Calculated properties

According to DFT-r2SCAN, Hf₃CoB₂ (No. 38) has a volume of 14.0 Å³ per atom.

At the DFT-r2SCAN level, Zr₆FeSb₂ (No. 189) shows a formation energy of -0.55 eV per atom.

According to DFT (LDA), Ti₃CdC (No. 221) (using the Ti₃AlC cell parameters) has a computed band gap of 0.00 eV.

At the DFT-r2SCAN level, alpha-NaCoO₂ (ε_biax = -0.5% in the (0001) plane) shows a strain normal to the (0001) plane of 0.342 %.

According to r²SCAN+rVV10, beta-YF3-type LuF₃ has a density of 8.54 g/cm³ and a cohesive energy of 6.26 eV/atom. Experimentally, LuF3 (Pnma) has a density of 8.44 g/cm³.

According to DFT-r2SCAN, Sc6NiTe2 (P-62m) has a density of 4.97 g/cm³, an energy above competing phases of -10 meV/atom, a cohesive energy of 4.45 eV/atom and a states at Fermi level of 1.08 per eV per atom.

According to DFT-PBEsol, AlB2-type VB₂ (No. 191) has an elastic constant C13 of 134.9 GPa, an elastic constant C33 of 510.3 GPa, an elastic constant C44 of 242.2 GPa, a Poisson's ratio (Hill average) of 0.168, a longitudinal speed of sound in a polycrystal of 11.06 km/s and a transverse speed of sound in a polycrystal of 6.987 km/s.

At the PBEsol with the coupling to phonons level, KIn₂ (No. 74) shows a Sommerfeld coefficient γ of 8.77 mJ/(mol K²).

According to SevenNet-l3i5 (machine-learned potential), ZrPtGe (No. 216) (remark: without LO-TO splitting) has a highest zone-center phonon frequency of 189 cm⁻¹.

According to DFT-HSE06, KCdBi (No. 129) has a computed band gap of 0.00 eV.

At the r²SCAN+rVV10 level, hexagonal Na₃P (No. 194) shows a net magnetic moment of 0.00 μB per atom.

According to r²SCAN+rVV10, CaEuSnCl₆ (No. 174) has a volume of 23.6 Å³ per atom.